With LDA, we obtain for the (100) surface of Ag3Cu in P4/nmm (5.7 Å film) (remark: doubtful: it includes the strain energy of another functional's geometry) a surface energy of 1.7 J/m2.
Calculations on potassium hexaiodotellurate (011) in P2_1/c, monoclinic with r2SCAN+rVV10 yield a surface energy of 0.2 J/m2.
With r2SCAN, we obtain for intermetallic W7Mo5 (041) in Cmmm, orthorhombic a surface energy of 3.6 J/m2.
Calculations on intermetallic Y3Co2Ni (110) in P4/mmm, tetragonal (film thickness 9.4 Å) with HSE06 (remark: doubtful: it includes the strain energy of another functional's geometry) yield a surface energy of 1.4 J/m2.
With r2SCAN, we obtain for the (103) facet of Ca5Si3 (calcium silicide) in I4/mcm, tetragonal a surface energy of 0.9 J/m2.
With r2SCAN, we obtain for intermetallic Ag3In2 (01-11) in P-3m1, trigonal a surface energy of 0.3 J/m2.
With LDA, we obtain for the (010) facet of CsRbAuP (cesium rubidium gold phosphide) in Ama2, orthorhombic (film thickness 7.6 Å) (remark: doubtful: it includes the strain energy of another functional's geometry) a surface energy of 0.5 J/m2.
With r2SCAN, we obtain for the (201) facet of RbBaSb (rubidium barium antimonide) in Pnma, orthorhombic a surface energy of 0.4 J/m2.
Calculations on the (22-3) facet of Li6Ti2O7 (lithium titanium oxide) in C2/c, monoclinic with r2SCAN yield a surface energy of 0.9 J/m2.
With r2SCAN, we obtain for monoclinic lithium stannate (101) in C2/c, monoclinic a surface energy of 0.9 J/m2.
Calculations on monoclinic Cu2SiS3 (021) in Cc, monoclinic with r2SCAN+rVV10 (remark: may be polar) yield a surface energy of 0.7 J/m2.
Calculations on the (11-20) surface of SrSn2As2 in R-3m (8.4 Å film) with HISS+SOC (remark: doubtful: it includes the strain energy of another functional's geometry) yield a surface energy of 0.5 J/m2.